{"compound": "BaCa3Se4", "space_group": "P4/mmm", "method": "r2SCAN+rVV10", "vibrational free energy (50 K) [meV/atom]": 24, "vibrational free energy (100 K) [meV/atom]": 19, "vibrational free energy (200 K) [meV/atom]": -5, "vibrational free energy (298 K) [meV/atom]": -40, "vibrational free energy (600 K) [meV/atom]": -191, "vibrational free energy (1000 K) [meV/atom]": -451}
{"compound": "HfPdZn", "space_group": "Cmcm", "method": "r²SCAN", "states at the Fermi level per eV per atom of its element (Hf 5d)": 0.86, "states at the Fermi level per eV per atom of its element (Pd 4d)": 0.14, "states at the Fermi level per eV per atom of its element (Zn 3d)": 0.010}
{"compound": "CuTmB₅O₁₀", "space_group": "Ibam", "method": "r²SCAN", "remark": "4f levels left out", "calculated band gap [eV]": 1.76}
{"compound": "TaCuLi₄O₆", "space_group": "C2", "method": "r²SCAN", "energy above hull [meV/atom]": 34, "cohesive energy [eV/atom]": 5.13, "density [g/cm³]": 5.65, "formation energy with spin-orbit coupling [eV/atom]": -2.199}
{"compound": "Bi₂Ti₃P₆O₂₄", "space_group": "R3", "method": "r²SCAN", "calculated band gap [eV]": 2.99}
{"compound": "BaCaSi", "space_group": "P4/nmm", "method": "HSE06 + SOC", "undoped conductivity over relaxation time (a, 300 K) [×10¹⁸ per Ω m s]": 0.00052, "undoped conductivity over relaxation time (a, 600 K) [×10¹⁸ per Ω m s]": 0.11, "undoped conductivity over relaxation time (a, 900 K) [×10¹⁸ per Ω m s]": 0.84, "undoped conductivity over relaxation time (c, 300 K) [×10¹⁸ per Ω m s]": 7.2e-05, "undoped conductivity over relaxation time (c, 600 K) [×10¹⁸ per Ω m s]": 0.016, "undoped conductivity over relaxation time (c, 900 K) [×10¹⁸ per Ω m s]": 0.12}
{"compound": "ZrTaFe2", "space_group": "P4/mmm", "method": "r²SCAN", "largest spin moment within a sphere [μB]": 1.52}
{"compound": "La₄Ba₂As₃O₂", "space_group": "I4/mmm", "method": "r2SCAN+rVV10", "plasma frequency [eV]": 2.55, "rms Fermi velocity [×10⁵ m/s]": 4.77, "resistivity times mean free path [×10⁻¹⁶ Ω m²]": 39.9, "lowest plasma frequency [eV]": 0.26, "highest plasma frequency [eV]": 3.11, "resistivity times mean free path along best axis [×10⁻¹⁶ Ω m²]": 26.8}
{"compound": "Sr2NiPd4Sb3", "space_group": "P-4m2", "method": "r²SCAN", "density [g/cm³]": 7.72}
{"compound": "PdCu₂K₃F₉", "space_group": "P4/mmm", "method": "r²SCAN", "hole mass (in the ab plane) [m_e]": 1.0}
{"compound": "Co₂FeSc", "space_group": "R3̄m", "method": "r²SCAN", "states at the Fermi level [per eV per atom]": 0.66}
{"compound": "Rh₅NbZr₆", "space_group": "Immm", "method": "r²SCAN", "states at the Fermi level per eV per atom of its element (Zr 4d)": 0.67, "states at the Fermi level per eV per atom of its element (Nb 4d)": 0.60, "states at the Fermi level per eV per atom of its element (Rh 4d)": 0.64}
{"compound": "ordered Sr₀.₅Ca₀.₅Se₂", "space_group": "Cmmm", "method": "r²SCAN", "remark": "doubtful: it includes the strain energy of another functional's geometry", "energy relative to the C2/m order [meV/atom]": -3.524}
{"compound": "ZnCu₂GeTe₃S", "space_group": "Cm", "method": "r2SCAN+rVV10", "absorption of a small sphere in water (400 to 700 nm) [μm²/μm³]": 7.2, "absorption of a small sphere in water (700 to 1350 nm) [μm²/μm³]": 4.0}
{"compound": "Cu₂AgPd₃", "space_group": "P3̄m1", "system": "neutral antisite Pd on the Ag sublattice, cell size N_atoms = 54", "method": "vdW-DF3-opt2", "density of states within about 0.4 eV of the Fermi level [states/eV per atom]": 0.600}
{"compound": "V₂YK₃O₈", "space_group": "P3̄m1", "system": "p-type conduction", "method": "r2SCAN + SOC", "Seebeck coefficient at 600 K (doping 1e+18 per cm³) [μV/K]": 823, "Seebeck coefficient at 600 K (doping 1e+19 per cm³) [μV/K]": 624, "Seebeck coefficient at 600 K (doping 1e+20 per cm³) [μV/K]": 426, "Seebeck coefficient at 600 K (doping 1e+21 per cm³) [μV/K]": 227}
{"compound": "Ca₂SrTe₃", "space_group": "P3̄m1", "method": "WC", "onset of strong absorption (10 per μm) [eV]": 2.594, "reflectance at 589 nm [%]": 26.22, "refractive index at 589 nm": 3.099, "extinction coefficient at 589 nm": 0.000, "refractive index at 193 nm": 1.345, "extinction coefficient at 193 nm": 2.393}
{"compound": "Cs2TlCu2Cl6", "space_group": "C2/m", "method": "r2SCAN+U+rVV10", "nearest neighbours (Cu–Cl) [Å]": 2.21, "nearest neighbours (Tl–Cl) [Å]": 2.80, "nearest neighbours (Cs–Cl) [Å]": 3.54}
{"compound": "SmO₂H₂Cl", "space_group": "Pnma", "method": "r²SCAN", "isochoric specific heat at 298 K [J/(g K)]": 0.460}
{"compound": "C2H4N2Se2", "space_group": "P21/c", "system": "at 2 GPa", "method": "rVV10", "volume [Å³/atom]": 12.1}
{"compound": "AlCd₂AgS₄(110)", "space_group": "Pmn2₁", "method": "r²SCAN", "surface ionization energy [eV]": 6.16}
{"compound": "Sc3CuGa5", "space_group": "P-62m", "method": "r²SCAN", "remark": "metallic, and in good metals electrons carry most of the heat", "electronic thermal conductivity by Wiedemann Franz at 300 K [W/(m K)]": 17, "bulk over shear modulus": 1.77, "longitudinal sound speed [km/s]": 5.32, "transverse sound speed [km/s]": 3.02, "mean sound speed [km/s]": 3.36, "Debye temperature [K]": 389, "minimum lattice thermal conductivity [W/(m K)]": 0.96}
{"compound": "Pd11Ag24Te", "space_group": "Cm", "system": "dilute Te solute", "method": "r²SCAN", "remark": "with the Te on Ag", "heat of solution of the dopant [eV]": 0.00, "heat of solution of the dopant at saturation [eV]": 0.89, "change of volume by one atom of the dopant [Å³]": 8.3, "binding energy of the dopant with a vacancy [eV]": 0.76}
{"compound": "amorphous Si91B9 at 2.336 g/cm³", "method": "r2SCAN+rVV10", "remark": "a learned potential made the glass; this method failed its lab check; its conductivities tend to be low", "Allen-Feldman thermal conductivity at 300 K [W/(m K)]": 0.798, "thermal diffusivity at 300 K [mm²/s]": 0.457}